Ba₂O₅Sc₂ (Ima2, #46) by r²SCAN → magnetic moment 0.00 μB per formula unit